Calculated properties

Crystal	Symmetry	System	Theory	Result
rhombohedral titanium disulphide	R-3m, #166	H at an interstitial site	HSE06	(+/0) defect level above the top of the valence band 0.66 eV; (+/0) defect level below the bottom of the conduction band 0.00 eV
tetragonal EuAgTeF	P4/nmm, #129	-	r²SCANh	magnetization M 1.75 μ_B/atom
monoclinic AgHfF7	P21, #4	-	r²SCAN+rVV10	heat of formation -2.71 eV per atom
orthorhombic Y3Ag	Pnma, #62	-	r2SCAN	RMS Fermi velocity v_F,rms 1.73 10⁵ m/s; plasma energy along the a direction 1.26 eV; ω_p,b 1.20 eV; c-axis plasma energy ħω_p 1.21 eV